HfIrCuIn in No. 216, 193Ir Mössbauer spectrum | DFT-r2SCAN | isomer shift at Ir nuclei with respect to a metallic Ir absorber: 0.85 mm/s | Ir Mössbauer ΔEQ: 0.00 mm/s